Calculated properties

[r2SCAN] Ba2PaO4 (Pbam): mean on site force constant (Ba) = 98 N/m, mean on site force constant (Pa) = 360 N/m, mean on site force constant (O) = 101 N/m
[r2SCAN] Hf₆In₂N (Fm3̄m): electrons per atom (filled shells, Hf 5d) = 2.9, band centre from the Fermi level (filled shells, Hf 5d) = -1.79 eV, electrons per atom (filled shells, In 5s) = 1.0, band centre from the Fermi level (filled shells, In 5s) = -6.53 eV, electrons per atom (filled shells, In 5p) = 2.5, band centre from the Fermi level (filled shells, In 5p) = -2.61 eV